When V3OF7 [C2221, No. 20] is calculated with r²SCAN+U, the bulk modulus divided by modulus of rigidity is 2.26, the longitudinal elastic wave velocity (v_l) is 6.49 km s⁻¹, the transverse sound velocity is 3.43 km s⁻¹, the mean acoustic wave velocity is 3.83 km s⁻¹, the Debye temp. is 482 K and the κ_min is 1.3 W/mK.

When Li2CaZnF6 [R3, No. 146] is calculated with r2SCAN, the m* of holes parallel to the (001) plane is 20 m_e and the hole effective mass along [001] is 14 m_e.

When Sr3MnFeO7 [I4mm, No. 107] is calculated with r²SCAN+U, the valence-band effective DOS at 300 K is 4.3e+19 per cm³, the valence-band separation E_v1 − E_v2 within the VBM spin channel is 0.00 eV and the energy separation between the spin-up and spin-down valence-band maxima is 0.50 eV.

We ran r2SCAN on V3SiC [Cmcm] (remark: metallic, and in good metals electrons carry most of the heat) and found that its bulk modulus divided by modulus of rigidity is 1.84, its longitudinal elastic wave velocity (v_l) is 8.42 km s⁻¹, its transverse sound velocity is 4.73 km s⁻¹, its mean acoustic wave velocity is 5.26 km s⁻¹, its Debye temp. is 695 K and its κ_min is 2.0 W/mK.

Experimentally, MnB2 (AlB2 type, P6/mmm) has a saturation moment per atom of 0.0833 μB (bulk magnetic measurements). When manganese diboride (MnB2) [Pmmn, No. 59] is calculated with r2SCAN, the net magnetic moment μ is 0.00 Bohr magnetons per atom.

When La2MgFeO6 [C2/m, No. 12] is calculated with r²SCAN+U, the C46 is -11.1 GPa.

We ran r2SCAN on ZrMnNiAl5 [I4mm, No. 107] and found that its abs(C_Q) for Mn is 10.9 MHz, its highest ν_NQR(Mn) is 3.27 MHz, its electric field gradient (EFG) V_zz at nickel nuclei is 1.13 ×10²¹ V/m², its quadrupole asymmetry parameter for nickel is 0.00, its abs(C_Q) for Ni is 4.43 MHz and its highest ν_NQR(Ni) is 2.21 MHz.

We ran r2SCAN on Nb2Pd9Ga [P4/mmm, No. 123] and found that its L* is 84, its a* value is -1, its CIELAB b* is 2 and its colour coordinate C* (CIELAB) is 3.